Computed values

formula & space group & system & method & remark & result \\
\hline
cubic Cs2GeH6 & Fm-3m & - & DFT (PBEsol) & doubtful & direction-averaged CLTE at 300 K 36.24 ppm/K; macroscopic Grüneisen parameter at 300 K 1.557; constant-pressure heat capacity (Cp) at 300 K 119.88 J/(mol K); entropy at 298.15 K 170.46 J/(mol K) \\
hexagonal NaSe2Ta & P6_3/mmc & element: Ta & a learned potential, harmonic, on a structure that the potential relaxed and DFT didn't & - & first phononic band gap edge ratio from a machine-learned interatomic potential (upper/lower, 1 when there is no gap) 1; MLIP zero-point energy E_ZPE 32.9 meV per atom; vibrational contribution to the entropy at T = 298 K (ML potential) 126.0 J/(mol K); average vibrational frequency of Ta from a machine-learning potential 152 cm-1; one-dimensional root-mean-square displacement of tantalum at 298 K (MLIP) 0.064 Å \\
DyNbN2 & P63/mmc & - & PBEsol, quasi-harmonic to first order, at constant pressure & - & Cp at 300 K (PBEsol) 76.8 J/(mol K) \\
monoclinic BeLa2O4 & P2_1/c & - & a learned potential, harmonic, on a structure that the potential relaxed and DFT didn't & - & first phononic band gap edge ratio from a machine-learned interatomic potential (upper/lower, 1 when there is no gap) 1.09; MLIP zero-point energy E_ZPE 67.4 meV per atom; vibrational contribution to the entropy at T = 298 K (ML potential) 142.8 J/(mol K) \\